Simulation summary

crystal, space group, case, theory, remark, result
orthorhombic LaAlN2, Pna21, -, DD-RSH-CAM with spin-orbit coupling, -, calculated excess of the least direct gap over the band gap by DD-RSH-CAM 0.08 eV
Ac2NiNpO8, P-1, -, r2SCAN+U, -, magnetisation 0.065 T
NaNiIO6, P312, -, r2SCAN+SOC, "The holes are so heavy that they may hop rather than move in bands, which the calculation assumes", "undoped conductivity over relaxation time (a, 900 K) 0.00032 ×10¹⁸ per Ω m s; undoped conductivity over relaxation time (c, 900 K) 0.00018 ×10¹⁸ per Ω m s"
L12 ZnPt3, Pm-3m, -, DFT-HSE06, without LO-TO splitting, top optical phonon 199 cm-1
a-Ge–Se (31 at.% Ge and 69 at.% Se), -, -, DFT-r2SCAN, a learned potential made the glass, static dielectric constant 8.20
tetragonal HfZrIr2Co2In2, P-4m2, -1.6% (001) biaxial strain, DFT-HSE06, -, net moment 0.25 μB/atom
orthorhombic Mn3Ir4Al, Pmmm, -, DFT-r2SCAN, -, bulk modulus 235 GPa
orthorhombic LaBe3As3, Pnma, -, DFT-r2SCAN, -, field gradient Vzz (La) 4.86 ×10²¹ V/m²; field gradient's asymmetry (La) 0.34; quadrupole coupling size (La) 24.2 MHz; highest NQR line (La) 5.13 MHz
triclinic C22H16N2O14, P-1, -, r2SCAN+rVV10, -, distance to the next valence band 0.13 eV
ErNi2Ge2, I4/mmm, -, DFT-r2SCAN, -, superconducting temperature at other mu star without 4f moments (0.10) 1.1 K; superconducting temperature at other mu star without 4f moments (0.16) 0.28 K
rhombohedral LiCrO3, R3c, -, DFT-r2SCAN, -, energy of formation -1.97 eV/atom
trigonal Mg3IrCu2, P-3m1, -, WC, -, density of states within about 0.4 eV of the Fermi level 0.318 states/eV per atom